Simulation summary

We ran r2SCAN+rVV10 on LiTlAgCl₅ in C2/c, #15 and found that its average net Bader charge per Li atom is 0.90 e, its average net Bader charge per Tl atom is 1.40 e, its average net Bader charge per Ag atom is 0.63 e and its average net Bader charge per Cl atom is -0.59 e.
We ran r2SCAN meta-GGA on In$_3$Pt$_4$CaSr$_2$ in P-4m2 and found that its real part of the dielectric constant at a wavelength of 633 nm is -5.9 and its imaginary relative permittivity (2nk) at 633 nm is 12.
We ran r2SCAN+rVV10 on a film of WN (0001) [P-6m2] on BaCO$_3$ (100) [Pnma] (remark: this method failed a lab check: work of separation) and found that its work of separation is 1.49 J/m².
When Mn$_{24}$Ti$_5$ in I-43m is calculated with r2SCAN meta-GGA, the average Bader volume of Ti is 11.3 Å^3 and the average Bader volume of Mn is 14.8 Å^3.
We ran r2SCAN meta-GGA on CrHoO$_4$F in C2/m and found that its m$_e$* (8° from [10−1]) is 1.7 m_e, its electron effective mass along the b axis is 2.5 m_e and its m$_e$* (12° from [101]) is 2.7 m_e.
When Na2AgPuBr8 in P2/m is calculated with r2SCAN+rVV10, the volume is 30.4 Å^3/atom.
We ran r2SCAN meta-GGA on α-quartz-type beryllium fluoride and found that its formation energy per atom is -3.50 eV/atom. In the lab, it shows a formation enthalpy of -1026.8 kJ/mol (quartz type, 298 K).
We ran r2SCAN+rVV10 on C$_{24}$H$_{34}$CoN$_2$O$_{10}$ in P-1 and found that its energy above the convex hull is 116 meV atom⁻¹, its energy of cohesion is 4.75 eV/atom and its density is 1.59 g/cm³.
We ran r2SCAN+rVV10 on a neutral Mo vacancy defect (VMo) in rhombohedral molybdenum disulphide (Mo-rich) and found that its defect formation energy without geometry optimisation is 7.68 eV and its total moment difference (final − initial) is 0.0 μ_B.
When CrB-type YGe in Cmcm (+2.4% shear strain between [010] and [100]) is calculated with MS0, the density of states N(E) averaged over approximately E$_F$ ± 0.2 eV is 0.470 states/eV per atom, the average electron speed at the Fermi level is 4.879 10⁵ m/s, the E(ε) − E(0) is 2.082 meV atom⁻¹ and the shearing stress is 1.248 GPa.
We ran r2SCAN meta-GGA on BiKP₂S₆ in No. 4 (at a temperature of 300 K) and found that its lattice thermal conductivity is 0.51 W/mK, its isotopically pure lattice thermal conductivity is 0.51 W/mK, its lattice thermal conductivity κ$_L$ for 100 nm grains is 0.43 W/mK, its lattice component of thermal diffusivity is 0.35 mm²/s, its isochoric volumetric heat capacity is 1.43 MJ/(m³ K) and its specific-heat-weighted anharmonic phonon linewidth in percent of frequency is 4.4.
When Zr$_3$O$_3$N$_2$ in Cmcm is calculated with r2SCAN meta-GGA, the K$_0$ is 184 GPa.
We ran r2SCAN meta-GGA on Y3Pd2Ga4 in C2/m and found that its bare intraband plasma frequency ħω_p is 3.63 eV, its smallest principal value of unscreened ħω_p is 2.79 eV, its position of the lowest plasmon resonance is 13.91 eV, its −ε$_1$/ε$_2$ at 633 nm is 0.47, its solar absorptance of an opaque sample is 43 % and its luminous transmittance T$_{lum}$ for a 10 nm thin film is 39 %.
We ran r2SCAN meta-GGA on RhPtCu2 in C2/m and found that its electronic density of states at the Fermi level N(E$_F$) is 0.88 per eV per atom.
When W7Mo in P4/mmm is calculated with r2SCAN meta-GGA, the net magnetization is 0.00 μ_B/atom.
We ran HSE06 hybrid DFT on a complex of substitutional Al on the B site and substitutional Be on the B site (AlB–BeB) in h-boron nitride in P6$_3$/mmc (remark: some electrons of Al_B(-2) may be the host's own) and found that its complex binding energy for Fermi energy at the conduction band edge (positive means attraction) is -0.70 eV.
We ran r2SCAN+rVV10 with HSE06 band edges on the VS$_2$/ML HfSe$_2$ junction (remark: this method failed a lab check: a barrier's change between two contacts, against spectra) and found that its Schottky barrier Φ$_n$ is 0.767 eV and its Schottky barrier Φ$_p$ is 0.369 eV.
When Ti2AuN in P63/mmc is calculated with r2SCAN meta-GGA, the EFG V$_{zz}$ (Ti) is 1.62 ×10²¹ V/m², the (V$_{xx}$ − V$_{yy}$)/V$_{zz}$ at the Ti site is 0.00, the absolute value of eQV_zz/h at the titanium nucleus is 9.69 MHz, the highest pure quadrupole resonance frequency of titanium is 2.08 MHz, the EFG V$_{zz}$ (N) is -0.31 ×10²¹ V/m² and the (V$_{xx}$ − V$_{yy}$)/V$_{zz}$ at the N site is 0.00.
We ran r2SCAN+rVV10 on Sn$_2$BaCl$_6$ in C2/m and found that its energy above the convex hull is 49 meV atom⁻¹, its energy of cohesion is 3.67 eV/atom, its density is 3.63 g/cm³ and its E$_{form}$ (SOC) is -1.767 eV/atom.
When KGaAsH in P3m1 is calculated with r2SCAN meta-GGA, the absolute value of eQV_zz/h at the gallium nucleus is 12.1 MHz, the highest pure quadrupole resonance frequency of gallium is 6.07 MHz, the EFG V$_{zz}$ (As) is -13.7 ×10²¹ V/m², the (V$_{xx}$ − V$_{yy}$)/V$_{zz}$ at the As site is 0.00, the absolute value of eQV_zz/h at the arsenic nucleus is 103 MHz and the highest pure quadrupole resonance frequency of arsenic is 51.5 MHz.
When ordered Hf$_{0.5}$Ti$_{0.5}$C in R-3m is calculated with r2SCAN meta-GGA, the resistivity–MFP product is 25.1 10⁻¹⁶ Ω m², the best-axis ρλ product is 23.4 10⁻¹⁶ Ω m², the resistivity–mean free path product along the least favorable axis is 26.0 10⁻¹⁶ Ω m² and the signed spin polarisation of the current (majority +, minority −) is 0.00 %.
When Pd$_2$YSi(10-10) in P6$_3$/mmc (7.3 Å film) is calculated with DFT (PBEsol), the surface energy is 1.87 J/m².
When TiMo2Al2 in P4/mbm is calculated with r2SCAN meta-GGA, the density of states N(E) averaged over approximately E$_F$ ± 0.2 eV is 0.317 states/eV per atom.
We ran r2SCAN+SOC on mobile electrons in CdTl$_2$GeTe$_4$ in I-42m (remark: The undoped crystal's own electrons and holes change the coefficient by 10 μV/K or more up to 10¹⁸ per cm³ at 600 K and up to 10¹⁹ at 900 K, and the second set's often at heavier doping and lower temperature too. Those values hang on the gap, and on giving electrons and holes the same relaxation time. r2SCAN usually makes a gap too narrow. HSE06 gives these bands a gap of 0.59 eV) and found that its maximum PF/τ at 300 K is 12 ×10¹⁰ W/(m K² s), its maximum PF/τ at 600 K is 32 ×10¹⁰ W/(m K² s) and its maximum PF/τ at 900 K is 48 ×10¹⁰ W/(m K² s).